Simulation summary

With PBE+D3(BJ), we obtain for Mo$_{2}$SSe$_{3}$ [P3m1, trigonal] a volume of the unit cell of 114.2 Å³ and a number of formula units Z of 1.

Calculations on CoTiF8 [Cm] with r²SCAN+U yield a volume of the unit cell (40 atoms) of 515.6 Å³.

With optPBE-vdW, we obtain for TiMoN2 [R-3m] a volume of the unit cell (hexagonal axes) of 119.5 Å³ and a number of formula units Z of 3.

With DFT (r2SCAN), we obtain for Sc$_{2}$MnSi$_{2}$ [P4/mbm, tetragonal] a volume of the unit cell of 171.7 Å³ and a number of atoms in the cell of 10.

With DFT (r2SCAN), we obtain for Na$_{5}$PbSb [Cm, monoclinic] a volume of the unit cell of 384.3 Å³ and a number of formula units Z of 2.

Calculations on W2NiIr [Pmm2] with DFT (r2SCAN) yield a volume of the unit cell (4 atoms) of 56.36 Å³ and a volume per atom of 14.09 Å³.

With DFT (r2SCAN), we obtain for Li$_{5}$RuO$_{6}$ [C2/m, monoclinic] a volume of the unit cell (24 atoms) of 201.1 Å³.

Calculations on MnAlO$_{2}$(BO$_{3}$) [Cmc2$_{1}$, orthorhombic] with r²SCAN+U yield a volume of the unit cell (Z = 4) of 289.6 Å³.

With SevenNet-l3i5 (machine-learned potential), we obtain for MoSi2-type Hf$_{2}$Cu [I4/mmm, tetragonal] a volume of the unit cell of 112.3 Å³ and a number of formula units Z of 2.

Calculations on Ta4W3Al [Pmmm] with EAM (force field) yield a volume of the unit cell (8 atoms) of 137.5 Å³.

With DFT-PBEsol, we obtain for MgLa$_{2}$Zn$_{3}$Al$_{4}$ [P$\bar{4}$m2, tetragonal] a volume of the unit cell (10 atoms) of 202.8 Å³ and a volume per atom of 20.28 Å³.

Calculations on Na3BO3 [P21/c] with DFT (r2SCAN) yield a volume of the unit cell of 333.8 Å³ and a number of formula units Z of 4.

With DFT-PBEsol, we obtain for Ti$_{2}$NbSi [Cmcm, orthorhombic] a volume of the unit cell (Z = 4) of 254.9 Å³.

Calculations on K2LuCuI6 [Fm-3m, cubic] with PET-OMat-S (machine-learned potential) yield a volume of the unit cell (Z = 4) of 1605 Å³.

With PET-OMat-S+D3(BJ) (machine-learned potential), we obtain for NS [P2$_{1}$/c, monoclinic] a volume of the unit cell of 135.1 Å³ and a number of atoms in the cell of 8.

With PET-MAD-S 1.6+D3(BJ) (machine-learned potential), we obtain for Na$_{2}$PdCl$_{6}$ [R$\bar{3}$, rhombohedral] a volume of the unit cell (hexagonal axes) of 618.5 Å³ and a number of atoms in the cell of 27.